Task: estimate the GFN1-xTB (tight binding) result for B4P3N [Imm2] (ε_biax = +1% in the (010) plane).
Answer: lowest optical-branch frequency at the BZ center (negative for an imaginary mode) -180.4 cm^-1

Task: estimate the r²SCAN+D3(BJ) result for RhNaK2I4Br2 [C2/m].
Answer: lowest optical-branch frequency at the BZ center (negative for an imaginary mode) -31.81 cm^-1, average electronic part of the relative permittivity 3.989 and isotropically averaged refractive index n(λ → ∞) 1.997

Task: estimate the MEAM (force field) result for Cu3Au-type Pt3V (uniaxial [001] strain of +3%).
Answer: lowest optical-branch frequency at the BZ center (negative for an imaginary mode) 118.7 cm^-1

Task: estimate the PBEsol result for CuZr2N [R3m].
Answer: lowest optical-branch frequency at the BZ center (negative for an imaginary mode) 123.2 cm^-1

Task: estimate the PBEsol+D3(BJ) result for GaAlSe5 [I-4].
Answer: lowest optical-branch frequency at the BZ center (negative for an imaginary mode) 85.52 cm^-1, average electronic part of the relative permittivity 12.13, isotropically averaged refractive index n(λ → ∞) 3.482 and birefringence Δn (ne − no) -0.824

Q: What does SevenNet-l3i5 (machine-learned potential) give for CaCdPH [R-3m] (on the lattice of CaZnPH)?
A: The lowest optical-branch frequency at the BZ center (negative for an imaginary mode) is 73.87 cm^-1.

Task: estimate the PBEsol result for lanthanum oxybromide (LaOBr) [P4/nmm].
Answer: lowest optical-branch frequency at the BZ center (negative for an imaginary mode) 92.29 cm^-1

Task: estimate the PBEsol result for ordered In0.75Al0.25Sb [Pmm2].
Answer: lowest optical-branch frequency at the BZ center (negative for an imaginary mode) 36.32 cm^-1, mean κ_lat (T = 300 K) 9.298 W m-1 K-1 and orientation-averaged phonon thermal conductivity at room temperature for isotopically pure material 9.343 W m-1 K-1

Task: estimate the HSE12s result for BiHfTi2 [P4/mmm] (cell parameters taken from Ti2TaBi).
Answer: lowest optical-branch frequency at the BZ center (negative for an imaginary mode) 110.6 cm^-1

Q: What does PBEsol give for Pd2LaMgLi [I-4m2] (uniaxial [100] strain of +0.8%)?
A: The lowest optical-branch frequency at the BZ center (negative for an imaginary mode) is 80.31 cm^-1.

Q: What does PBEsol give for TiVW2N4 [Amm2]?
A: The lowest optical-branch frequency at the BZ center (negative for an imaginary mode) is 178.5 cm^-1, the dimensionless electron–phonon coupling λel-ph is 0.212 and the electron mean free path at room temperature is 10.21 nm.

Task: estimate the PBEsol result for Cs2AuAs [Cmcm].
Answer: lowest optical-branch frequency at the BZ center (negative for an imaginary mode) 32.79 cm^-1